Simulation summary

When Mg32GeC15 in Im-3m is calculated with r2SCANh, the net magnetic moment per formula unit is 0.00 μB. We ran r2SCAN+rVV10 on Na4TlBr5 in Immm and found that its net magnetic moment per formula unit is 0.00 μB. We ran r²SCAN on C$_{2}$UV in Pnma, #62 and found that its net magnetic moment per formula unit is 0.00 μB. We ran r²SCAN on Sr2ZrSiO6 in Fm-3m and found that its net magnetic moment per formula unit is 0.00 μB. We ran r²SCAN on Ga$_{6}$Pd$_{2}$Pt in P$\bar{3}$m1, #164 and found that its net magnetic moment per formula unit is 0.00 μB. When Ag$_{4}$Au$_{3}$Mn in C2/m, #12 is calculated with r²SCAN, the net magnetic moment per formula unit is 0.00 μB. We ran r2SCANh on Ga$_{2}$K$_{2}$Te$_{3}$ in R32, #155 and found that its net magnetic moment per formula unit is 0.00 μB. When AgF$_{6}$MnRb$_{2}$ in Fm$\bar{3}$m, #225 is calculated with optB86b-vdW (remark: another spin order may be lower), the net magnetic moment per formula unit is 4.0 μB. When Ca$_{2}$NbO$_{6}$Ti in P2$_{1}$/c, #14 is calculated with r²SCAN (remark: the magnetic order is undecided), the net magnetic moment per formula unit is 0.00 μB. When FeGe$_{4}$Mn in I422, #97 is calculated with r²SCAN (remark: another spin order may be lower), the net magnetic moment per formula unit is 3.51 μB. When Y7Al8ThO24 in Pm is calculated with r²SCAN, the net magnetic moment per formula unit is 0.00 μB. We ran r²SCAN on Mo$_{4}$N$_{3}$ in C2/m, #12 and found that its net magnetic moment per formula unit is 0.00 μB. We ran r²SCAN on MgAl2ZrN4 in R-3m and found that its net magnetic moment per formula unit is 0.00 μB. When O$_{6}$Se$_{2}$Sn in P2$_{1}$/c, #14 is calculated with r²SCAN, the net magnetic moment per formula unit is 0.00 μB. We ran r2SCANh on BaLu$_{2}$O$_{5}$Zn in Immm, #71 and found that its net magnetic moment per formula unit is 0.00 μB. We ran r²SCAN on CdGeP$_{2}$ in P$\bar{4}$m2, #115 and found that its net magnetic moment per formula unit is 0.00 μB. We ran r2SCAN+rVV10 on Al$_{2}$InTe$_{4}$Tl in I422, #97 and found that its net magnetic moment per formula unit is 0.00 μB. When Ge$_{4}$Mo$_{3}$Sc$_{2}$ in Pnma, #62 is calculated with r²SCAN, the net magnetic moment per formula unit is 0.00 μB. When GdNiP in P6$_{3}$/mmc, #194 is calculated with r²SCAN, the net magnetic moment per formula unit is 7.3 μB. We ran r2SCANh on O$_{10}$SnTi$_{4}$ in P$\bar{1}$, #2 and found that its net magnetic moment per formula unit is 0.00 μB. We ran GGA-PBEsol on Co$_{3}$MnNi$_{3}$Pt in Amm2, #38 (remark: another spin order may be lower) and found that its net magnetic moment per formula unit is 10.01 μB. When LiZn2InSe4 in P-42m is calculated with r²SCAN, the net magnetic moment per formula unit is 0.00 μB. We ran rev-vdW-DF2 on Br$_{2}$HSc in P6$_{3}$/mmc, #194 and found that its net magnetic moment per formula unit is 0.00 μB. When BiSe in Cmcm, #63 is calculated with r2SCAN+rVV10, the net magnetic moment per formula unit is 0.00 μB. When CsInSe$_{3}$Yb in Cmcm, #63 is calculated with r2SCAN+rVV10, the net magnetic moment per formula unit is 0.1 μB. We ran r²SCAN on N$_{2}$SiTi$_{4}$ in Cmcm, #63 and found that its net magnetic moment per formula unit is 0.00 μB. When AcI in Fm-3m is calculated with r²SCAN, the net magnetic moment per formula unit is 0.00 μB. We ran r²SCAN on Cr$_{2}$S$_{4}$Zr in C2/m, #12 and found that its net magnetic moment per formula unit is 6.41 μB. We ran r²SCAN on N$_{6}$Sm$_{3}$Ta$_{2}$ in I4/mmm, #139 (remark: 4f moments left out) and found that its net magnetic moment per formula unit is 0.00 μB. We ran r2SCAN+rVV10 on CNO$_{5}$ReTi in Cm, #8 and found that its net magnetic moment per formula unit is 0.00 μB. We ran r²SCAN on Zr3TcH8 in Pm-3m and found that its net magnetic moment per formula unit is 0.00 μB. We ran HSE on La$_{2}$O$_{9}$Tc$_{3}$ in P$\bar{3}$c1, #165 and found that its net magnetic moment per formula unit is 0.00 μB.